Computed values

At the r2SCAN meta-GGA level, Al₂In₃Pt₂ (Immm) shows a unit cell volume of 579.3 Å³ and a number of atoms in the cell of 28.
According to DFT (PBEsol), CaPd2Pt2Ag (Imm2) has a unit cell volume of 207.5 Å³ and a number of atoms in the cell of 12.
According to r2SCAN meta-GGA, Ga₃LiNi₂ (P4/mmm) has a unit cell volume of 74.76 Å³ and a number of formula units Z of 1.
At the HSE06 hybrid DFT level, AsIn (P6₃/mmc) shows a unit cell volume of 92.38 Å³, a number of formula units Z of 2 and a volume per atom of 23.10 Å³.
According to r²SCAN+rVV10, C₁₁H₂₀Cl₃GaN₂ (P1̄) has a unit cell volume (Z = 2) of 734.1 Å³.
According to HSE06+D3, ClOV (Pmmn) has a unit cell volume of 95.28 Å³ and a number of atoms in the cell of 6.
At the PET-OMat-S (machine-learned potential) level, BaSr3Rh4Co4Sn8 (I4mm) shows a unit cell volume of 878.2 Å³ and a number of formula units Z of 2.
At the DFT (PBEsol) level, Ag₂HfMg (Fm3̄m) shows a unit cell volume of 290.0 Å³ and a number of atoms in the cell of 16.
At the rVV10 level, Se₃SiZn (R3̄) shows a unit cell volume (hexagonal axes) of 673.8 Å³, a number of formula units Z of 6 and a volume per atom of 22.46 Å³.
At the r2SCAN meta-GGA level, AuPd₁₂Pt₅ (C2/m) shows a unit cell volume (36 atoms) of 546.1 Å³ and a volume per atom of 15.17 Å³.
According to r2SCAN meta-GGA, AgCl₃Cs (I4/mmm) has a unit cell volume (20 atoms) of 556.4 Å³.
At the r2SCAN meta-GGA level, Hg₇MgSSe₇ (P3m1) shows a unit cell volume (16 atoms) of 459.5 Å³.